{"formula": "KNaCeCl6", "sg": "Cm, #8", "xc": "MACE-MPA-0 (machine-learned potential)", "volume [Å³ per atom]": 33.6}
{"formula": "Be2Si2PSb3", "sg": "C2", "xc": "HSE", "volume [Å³ per atom]": 22.1}
{"formula": "AgSn2Bi3", "sg": "P3m1, #156", "xc": "r²SCAN+rVV10", "volume [Å³ per atom]": 32.0}
{"formula": "Cu2SnPS4F", "sg": "P2_1/c, #14", "case": "nonmagnetic calculation", "xc": "r²SCAN+rVV10", "volume [Å³ per atom]": 18.6}
{"formula": "carbon tetraiodide", "sg": "I-42m, #121", "xc": "HSE06+D3", "volume [Å³ per atom]": 40.7}
{"formula": "CsHo3Te5", "sg": "Pnma, #62", "xc": "r²SCAN+rVV10", "volume [Å³ per atom]": 36.9}
{"formula": "Cs2SnF2Br4", "sg": "C2/m, #12", "xc": "HSE", "volume [Å³ per atom]": 35.4}
{"formula": "HfPdAgCd", "sg": "F-43m, #216", "xc": "r²SCAN", "volume [Å³ per atom]": 17.9}